Calculated properties

- Y4CNSe2 (space group P2/m, #10): r²SCAN rigidity modulus 74.2 GPa, Young's modulus of elasticity 182 GPa, Poisson's ratio σ 0.22, density 5.75 g/cm³, K 110 GPa, universal anisotropy index A^U 0.17